Calculations on Cl on O's site next to Si on Zr's site in monoclinic ZrO2 [P21/c] with HSE06 (remark: Cl_O–Si_Zr(+5) can rearrange into a lower defect; Cl_O–Si_Zr(+5) may not be converged; the host may rearrange around Cl_O–Si_Zr(+5); the host may rearrange around Cl_O(+3)) yield a binding energy for Fermi level at the host's own trapped hole's level (positive = bound) of 0.97 eV.

With r2SCAN, we obtain for LaFeHf2N4 [Cmcm] an electronic DOS at the Fermi energy of 0.18 per eV per atom.

With MS-PBEl, we obtain for a (001) film of ZrIr2Si (thickness t ≈ 10 Å (ordered-cell indices), Co substitution at the outermost Ir sites) a magnetic moment per atom of 0.18 μB/atom.

Calculations on TaO(AsO4) [P212121] with r2SCAN yield a static εr of 16.5.